{"compound": "MnCoPtSn", "space_group": "F-43m, no. 216", "method": "DFT (r2SCAN)", "largest atomic moment [μB]": 3.98, "magnetisation [T]": 1.14, "size of the spin polarisation at Fermi level [%]": 90, "lead of parallel spins over the best other order [meV per magnetic atom]": 141}
{"compound": "In2Al3AsP4", "space_group": "R3m, no. 160", "system": "+1.6% (0001) biaxial strain", "method": "GFN1-xTB (tight binding)", "volume [Å³ per atom]": 23.8}
{"compound": "BaTb2Ir6", "space_group": "P-3m1, no. 164", "system": "(0001)-oriented surface", "method": "DFT (r2SCAN)", "work function [eV]": 2.19}
{"compound": "TaNb14W", "space_group": "Cmmm", "method": "DFT (r2SCAN)", "reflectance (450 nm) [%]": 57, "reflectance (550 nm) [%]": 54, "reflectance (633 nm) [%]": 55, "reflectance (650 nm) [%]": 55}